At the DFT-r2SCAN level, Bi2Ir2O7 (Fd-3m) shows a Drude plasma energy ħΩ_p of 2.74 eV, an rms electron group velocity at EF of 3.23 ×10⁵ m/s and a product of resistivity and mean free path of 22.4 ×10⁻¹⁶ Ω m².
According to r2SCAN+rVV10, Y6Sn2SbSe3 (C2/m) has a Drude plasma energy ħΩ_p of 3.13 eV, an rms electron group velocity at EF of 6.74 ×10⁵ m/s, a product of resistivity and mean free path of 34.5 ×10⁻¹⁶ Ω m², a minimum plasma energy ħω_p of 2.99 eV, a largest principal value of ωp of 3.21 eV and a ρ × λ (best axis) of 31.8 ×10⁻¹⁶ Ω m².
According to DFT-r2SCAN, MnFeN2 (R3m) has a Drude plasma energy ħΩ_p of 2.75 eV, an rms electron group velocity at EF of 2.85 ×10⁵ m/s and a product of resistivity and mean free path of 19.8 ×10⁻¹⁶ Ω m².
According to DFT-r2SCAN, NiPt5Cu6 (Immm) has a Drude plasma energy ħΩ_p of 5.09 eV, an rms electron group velocity at EF of 4.56 ×10⁵ m/s, a product of resistivity and mean free path of 10.1 ×10⁻¹⁶ Ω m², a minimum plasma energy ħω_p of 4.81 eV, a largest principal value of ωp of 5.58 eV and a ρ × λ (best axis) of 8.49 ×10⁻¹⁶ Ω m².
According to DFT-r2SCAN, trigonal Cu1 Ga1 Se2 (P3m1) has a Drude plasma energy ħΩ_p of 1.09 eV, an rms electron group velocity at EF of 2.64 ×10⁵ m/s, a product of resistivity and mean free path of 127 ×10⁻¹⁶ Ω m², a minimum plasma energy ħω_p of 0.87 eV, a largest principal value of ωp of 1.18 eV and a ρ × λ (best axis) of 107 ×10⁻¹⁶ Ω m².
At the DFT-r2SCAN level, WCrNiIr (Pmmm) shows a Drude plasma energy ħΩ_p of 5.15 eV, an rms electron group velocity at EF of 5.47 ×10⁵ m/s, a product of resistivity and mean free path of 10.7 ×10⁻¹⁶ Ω m², a minimum plasma energy ħω_p of 4.80 eV, a largest principal value of ωp of 5.45 eV and a ρ × λ (best axis) of 9.81 ×10⁻¹⁶ Ω m².
According to r2SCAN+rVV10, orthorhombic In3 Te1 (Imm2) has a Drude plasma energy ħΩ_p of 5.28 eV, an rms electron group velocity at EF of 9.97 ×10⁵ m/s, a product of resistivity and mean free path of 18.5 ×10⁻¹⁶ Ω m², a minimum plasma energy ħω_p of 4.41 eV, a largest principal value of ωp of 5.99 eV and a ρ × λ (best axis) of 15.1 ×10⁻¹⁶ Ω m².
At the DFT-r2SCAN level, Sc4Pd2PtAu (R-3m) shows a Drude plasma energy ħΩ_p of 5.13 eV, an rms electron group velocity at EF of 5.86 ×10⁵ m/s, a product of resistivity and mean free path of 11.6 ×10⁻¹⁶ Ω m², a minimum plasma energy ħω_p of 5.10 eV, a largest principal value of ωp of 5.15 eV and a ρ × λ (best axis) of 11.5 ×10⁻¹⁶ Ω m².
According to DFT-r2SCAN, orthorhombic Cr4 Nb2 Si5 (Ibam) has a Drude plasma energy ħΩ_p of 1.54 eV, an rms electron group velocity at EF of 1.53 ×10⁵ m/s, a product of resistivity and mean free path of 34.1 ×10⁻¹⁶ Ω m², a minimum plasma energy ħω_p of 1.11 eV, a largest principal value of ωp of 1.91 eV and a ρ × λ (best axis) of 22.4 ×10⁻¹⁶ Ω m².
According to DFT-r2SCAN, CrNi4Cu (P4/mmm) has a Drude plasma energy ħΩ_p of 3.62 eV, an rms electron group velocity at EF of 2.23 ×10⁵ m/s, a product of resistivity and mean free path of 10.5 ×10⁻¹⁶ Ω m², a minimum plasma energy ħω_p of 2.97 eV, a largest principal value of ωp of 3.90 eV and a ρ × λ (best axis) of 9.17 ×10⁻¹⁶ Ω m².
According to DFT-r2SCAN, Zr2Cu2Au (P4/mbm) has a Drude plasma energy ħΩ_p of 3.55 eV, an rms electron group velocity at EF of 3.00 ×10⁵ m/s, a product of resistivity and mean free path of 12.3 ×10⁻¹⁶ Ω m², a minimum plasma energy ħω_p of 2.54 eV, a largest principal value of ωp of 4.99 eV and a ρ × λ (best axis) of 6.42 ×10⁻¹⁶ Ω m².
According to DFT-r2SCAN, cubic Co4 Hf1 Ni1 (F-43m) has a Drude plasma energy ħΩ_p of 3.74 eV, an rms electron group velocity at EF of 2.37 ×10⁵ m/s, a product of resistivity and mean free path of 12.3 ×10⁻¹⁶ Ω m² and a spin polarisation of the current of 64 %.
At the DFT-r2SCAN level, BaZnAlGe2 (I-4m2) shows a Drude plasma energy ħΩ_p of 3.94 eV, an rms electron group velocity at EF of 6.51 ×10⁵ m/s, a product of resistivity and mean free path of 21.7 ×10⁻¹⁶ Ω m², a minimum plasma energy ħω_p of 3.74 eV, a largest principal value of ωp of 4.30 eV and a ρ × λ (best axis) of 19.2 ×10⁻¹⁶ Ω m².
According to DFT-r2SCAN, cubic Ga1 Ir1 Ru1 Zr1 (F-43m) has a Drude plasma energy ħΩ_p of 0.85 eV, an rms electron group velocity at EF of 3.55 ×10⁵ m/s and a product of resistivity and mean free path of 286 ×10⁻¹⁶ Ω m².
According to DFT-r2SCAN, tetragonal Au8 Ca1 Pt4 (I4/mmm) has a Drude plasma energy ħΩ_p of 4.78 eV, an rms electron group velocity at EF of 5.96 ×10⁵ m/s, a product of resistivity and mean free path of 14.0 ×10⁻¹⁶ Ω m², a minimum plasma energy ħω_p of 4.65 eV, a largest principal value of ωp of 4.85 eV and a ρ × λ (best axis) of 13.5 ×10⁻¹⁶ Ω m².
According to DFT-r2SCAN, CaLa8Ru4 (C2/m) has a Drude plasma energy ħΩ_p of 1.73 eV, an rms electron group velocity at EF of 2.21 ×10⁵ m/s, a product of resistivity and mean free path of 38.9 ×10⁻¹⁶ Ω m², a minimum plasma energy ħω_p of 1.48 eV, a largest principal value of ωp of 1.89 eV and a ρ × λ (best axis) of 33.3 ×10⁻¹⁶ Ω m².
At the DFT-r2SCAN level, tetragonal Bi2 La1 Pd7 (I4/mmm) shows a Drude plasma energy ħΩ_p of 3.62 eV, an rms electron group velocity at EF of 5.34 ×10⁵ m/s, a product of resistivity and mean free path of 22.6 ×10⁻¹⁶ Ω m², a minimum plasma energy ħω_p of 3.31 eV, a largest principal value of ωp of 3.76 eV and a ρ × λ (best axis) of 20.2 ×10⁻¹⁶ Ω m².
According to DFT-r2SCAN, tetragonal Co1 Cu2 Ni5 (I4/mmm) has a Drude plasma energy ħΩ_p of 4.25 eV, an rms electron group velocity at EF of 3.50 ×10⁵ m/s, a product of resistivity and mean free path of 11.0 ×10⁻¹⁶ Ω m², a minimum plasma energy ħω_p of 4.00 eV, a largest principal value of ωp of 4.37 eV and a ρ × λ (best axis) of 10.4 ×10⁻¹⁶ Ω m².
According to DFT-r2SCAN, Sr2PdIn3 (Cm) has a Drude plasma energy ħΩ_p of 3.28 eV, an rms electron group velocity at EF of 6.01 ×10⁵ m/s, a product of resistivity and mean free path of 30.9 ×10⁻¹⁶ Ω m², a minimum plasma energy ħω_p of 2.25 eV, a largest principal value of ωp of 3.77 eV and a ρ × λ (best axis) of 21.5 ×10⁻¹⁶ Ω m².
According to r2SCAN+rVV10, tetragonal Ba2 Ir1 N1 Pt1 (P4/mmm) has a Drude plasma energy ħΩ_p of 3.91 eV, an rms electron group velocity at EF of 8.55 ×10⁵ m/s, a product of resistivity and mean free path of 28.8 ×10⁻¹⁶ Ω m², a minimum plasma energy ħω_p of 0.99 eV, a largest principal value of ωp of 6.63 eV and a ρ × λ (best axis) of 10.4 ×10⁻¹⁶ Ω m².
According to DFT-r2SCAN, hexagonal Ag3 Ba2 Sn6 (P-62m) has a Drude plasma energy ħΩ_p of 2.95 eV, an rms electron group velocity at EF of 5.12 ×10⁵ m/s, a product of resistivity and mean free path of 32.2 ×10⁻¹⁶ Ω m², a minimum plasma energy ħω_p of 2.67 eV, a largest principal value of ωp of 3.44 eV and a ρ × λ (best axis) of 23.6 ×10⁻¹⁶ Ω m².
At the r2SCAN+U level, trigonal Fe2 Ga1 O9 Sr3 (P-3m1) shows a Drude plasma energy ħΩ_p of 1.77 eV, an rms electron group velocity at EF of 2.32 ×10⁵ m/s, a product of resistivity and mean free path of 42.7 ×10⁻¹⁶ Ω m², a minimum plasma energy ħω_p of 1.48 eV, a largest principal value of ωp of 1.90 eV and a ρ × λ (best axis) of 38.1 ×10⁻¹⁶ Ω m².
At the DFT-r2SCAN level, HfNb (P21/m) shows a Drude plasma energy ħΩ_p of 4.83 eV, an rms electron group velocity at EF of 3.70 ×10⁵ m/s, a product of resistivity and mean free path of 8.41 ×10⁻¹⁶ Ω m², a minimum plasma energy ħω_p of 4.32 eV, a largest principal value of ωp of 5.40 eV and a ρ × λ (best axis) of 6.55 ×10⁻¹⁶ Ω m².
According to DFT-r2SCAN, Hf2Ti2N3 (C2/m) has a Drude plasma energy ħΩ_p of 3.72 eV, an rms electron group velocity at EF of 3.85 ×10⁵ m/s, a product of resistivity and mean free path of 14.8 ×10⁻¹⁶ Ω m², a minimum plasma energy ħω_p of 3.24 eV, a largest principal value of ωp of 4.17 eV and a ρ × λ (best axis) of 11.4 ×10⁻¹⁶ Ω m².